tetragonal Fe₄Ga₃ (I4/mmm) (constrained to the Fe₄Al₃ lattice) was studied in PBEsol+DMFT, where its largest paramagnetic-state d-shell local moment at long times equals 1.615 Bohr magnetons and its maximum instantaneous local moment of a d shell equals 2.251 Bohr magnetons.

Within WC, the (110) face of monoclinic SrNi₂In₂ (C2/m) (d_slab = 11.4 Å) (remark: doubtful: it includes the strain energy of another functional's geometry) is found to have a specific surface energy of 1.2 J m⁻².

Within r2SCAN meta-GGA, orthorhombic NiRh₄Ga₃ (Pmmm) is found to have a formation energy per atom of -0.6 eV/atom.

La4Ga6O15 (Ima2) (at 300 K) was studied in r2SCAN meta-GGA, where its cubic force at classical thermal amplitudes (% of harmonic) equals 16, its percent 4-phonon contribution to τ⁻¹ of heat-carrying phonons equals 32 and its percentage of κ_lat carried by phonon coherences equals 57.

Within r2SCAN meta-GGA, monoclinic Y₄PSe₂S (P2/m) is found to have an elastic constant C11 of 153 GPa, an elastic constant C12 of 44.3 GPa, an elastic constant C13 of 59.6 GPa, an elastic constant C22 of 157 GPa, an elastic constant C23 of 60.0 GPa and an elastic constant C33 of 137 GPa.

The (110) surface of TaNbRe (I4mm) was studied in GGA-PBEsol, where its specific surface energy equals 3.1 J m⁻².

Within DFT-LDA, triclinic Na₂CdSnSeS₃ (P1) (remark: doubtful: it includes the strain energy of another functional's geometry) is found to have a formation energy per atom of -0.8 eV/atom.

Within r2SCAN meta-GGA, Ca3GeN3 (R-3) (at 300 K) is found to have a κL along a in a single 100 nm grain of 4.5 W m⁻¹ K⁻¹, a lattice thermal conductivity along the b axis within a single 100 nm grain of 4.5 W m⁻¹ K⁻¹ and an intragranular κ_lat along the c axis (grain size 100 nm) of 4.2 W m⁻¹ K⁻¹.

Within r2SCAN meta-GGA, tetragonal CeZn₁₁ (I4₁/amd) is found to have an energy above hull (E_hull) of 0.0 meV/atom, a cohesive energy (E_coh) of 1.93 eV/atom and a ρ of 7.63 g/cm^3. Experiment gives it a density of 7.32 g/cm³ (BaCd11 type, X-ray density, X-ray powder diffraction).

monoclinic Cs₂UBr₅F (Cm) was studied in r2SCAN+U, where its electron effective mass along a direction 3° from [100] equals 10 m0, its me*[010] equals 26 m0 and its electron effective mass in a direction tilted 3 degrees from the perpendicular to the ab plane equals 27 m0.

a film of cubic HoHg(100) on hexagonal InN(10-10) was studied in r2SCAN+rVV10, where its shortest nearest-neighbor distance across the interface equals 2.35 Å and its interfacial dipole equals -0.70 eV.

tetragonal CaPdGa₆ (P4/mmm) was studied in r2SCAN meta-GGA, where its interband ε2 at 0.5 eV equals 58, its interband ε2 at 0.75 eV equals 39, its interband ε2 at 1 eV equals 30, its interband ε2 at 1.25 eV equals 22, its interband ε2 at 1.5 eV equals 22 and its interband ε2 at 2 eV equals 24.

monoclinic InPbI₂Br (Cm) was studied in HSE06 hybrid DFT, where its formation energy per atom equals -0.8 eV/atom.

tetragonal Mg₄Te₃Se (P-4m2) was studied in HSE06 hybrid DFT, where its calculated Eg^dir equals 3.06 eV and its calculated SOC-corrected band gap equals 2.78 eV.

Within GGA-PBEsol, SrZn2O3 (Immm) is found to have an average electron effective mass of 0.27 m0.

Within rSCAN, cubic YIn₃N₄ (P-43m) is found to have a volume of 16 Å^3/atom.

Within HSE06 hybrid DFT, orthorhombic RhPSe (Pbca) is found to have a calculated Eg^dir of 1.84 eV and a calculated SOC-corrected band gap of 1.53 eV.

Within r2SCAN meta-GGA, tetragonal CuTi₈Sn₇F₄₈ (P4/m) is found to have a magnetic moment per atom of 0.0 μB/atom.

Nb2GaN (P63/mmc) (spin-orbit: if heavy) was studied in r2SCAN meta-GGA, where its logarithmic average phonon frequency ω_log equals 23.0 meV, its London magnetic penetration depth of the defect-free crystal (r2SCAN plus any SOC correction) equals 76 nm, its intrinsic coherence length ξ0 (r²SCAN, SOC-corrected where applicable) equals 895 nm and its λ⟨ω²⟩ (r2SCAN, with any SOC correction) equals 394 meV².

Within r2SCAN+rVV10, tetragonal AgIn₂AsTe₂ (I-4m2) is found to have an elastic constant C11 of 77.7 GPa, an elastic constant C12 of 27.6 GPa, an elastic constant C13 of 41.8 GPa, an elastic constant C33 of 65.5 GPa, an elastic constant C44 of 20.9 GPa and an elastic constant C66 of 10.3 GPa.

Within PET-OMat-S+D3(BJ) (machine-learned potential), ZrSn3Se8 (P-3m1) (+1.12% shear strain between [11-20] and [0001]) is found to have an E_strain of 0.098 meV/atom and a τ_shear of 0.106 GPa.

tetragonal Ca₂BN₂ (I4/mmm) was studied in r2SCAN meta-GGA, where its interband ε2 at 0.5 eV equals 0.00, its interband ε2 at 0.75 eV equals 1.7, its interband ε2 at 1 eV equals 4.5, its interband ε2 at 1.25 eV equals 13, its interband ε2 at 1.5 eV equals 7.5 and its interband ε2 at 2 eV equals 3.4.

Within r2SCAN meta-GGA, monoclinic Tl₃Cr₂HfSe₆ (C2/m) is found to have a chromium electric field gradient (Vzz) of -0.36 ×10²¹ V/m², a Cr-site field-gradient asymmetry parameter of 0.25, a modulus of the chromium nuclear quadrupole coupling e²Qq/h of 1.32 MHz, a maximum chromium nuclear quadrupole resonance (NQR) frequency of 0.666 MHz, a hafnium electric field gradient (Vzz) of 2.53 ×10²¹ V/m² and a Hf-site field-gradient asymmetry parameter of 0.13.

Within GGA-PBEsol, cubic HfAgZn₂ (Fm-3m) is found to have a lowest zone-center optical phonon frequency (negative if imaginary) of 114.8 cm^-1.

rhombohedral La₂Co₃Si (R-3m) was studied in r2SCAN meta-GGA, where its perceptual lightness L* equals 80, its CIELAB a* equals -1, its colour coordinate b* equals 4 and its colour coordinate C* (CIELAB) equals 4.

tetragonal PdAgAu₂ (P4/mmm) was studied in r2SCAN meta-GGA, where its volume equals 17 Å^3/atom.

The (101) face of tetragonal Ti₅AlSb₂ (I4/mcm) (d_slab = 9.2 Å) was studied in GGA-PBEsol, where its WF equals 3.9 eV.

monoclinic La₄FeNiO₈ (C2/m) was studied in GGA-PBEsol (remark: doubtful: the cell and its end members may not have kept one structure), where its ΔH_mix relative to La₂NiO₄ (Cmce) and La₂FeO₄ (Cmce) equals 2.819 meV/atom.

Within r2SCAN meta-GGA, MgScGaO4 (Imma) (at 600 K) is found to have a lattice thermal conductivity (kL) of 13 W m⁻¹ K⁻¹, an isotopically pure lattice thermal conductivity of 13 W m⁻¹ K⁻¹, a lattice thermal conductivity of a polycrystal with 100 nm grains of 7.4 W m⁻¹ K⁻¹, a phonon thermal diffusivity of 3.6 mm²/s, a CV of 3.51 MJ/(m³ K) and a mode-heat-capacity-weighted average anharmonic linewidth as a percentage of frequency of 2.5.

Within r2SCAN meta-GGA, tetragonal LaLuCu₂O₂Se₂ (P4mm) (biaxially strained by +2% in the (100) plane) is found to have a c lattice constant of 8.949 Å, a ρ of 7.508 g/cm^3, an average nearest-neighbour interatomic distance of 2.377 Å, a minimum first-shell coordination distance d_min of Lu of 2.194 Å, a maximum first-shell Lu–neighbour separation r_max of 2.236 Å and an out-of-plane strain normal to (100) of -1.160 %.

Within r2SCAN meta-GGA, tetragonal Ca₂Ir₄SnGe₃ (P-4m2) is found to have a modulus of elasticity in shear of 42.6 GPa, a tensile modulus of 116 GPa, a Poisson's ratio of 0.36, a ρ of 10.5 g/cm^3, a modulus of hydrostatic compression of 142 GPa and a universal anisotropy index A^U of 0.27.

rhombohedral In₂Mo₁₅Se₁₉ (R-3c) was studied in r2SCAN meta-GGA, where its per-atom electron population of the occupied In(5s) states equals 1.9, its centre of gravity of the occupied In 5s states with respect to the Fermi energy equals -3.52 eV, its per-atom electron population of the occupied In(5p) states equals 0.9, its per-atom electron population of the occupied Mo(4d) states equals 5.2, its centre of gravity of the occupied Mo 4d states with respect to the Fermi energy equals -2.41 eV and its per-atom electron population of the occupied Se(4p) states equals 4.4.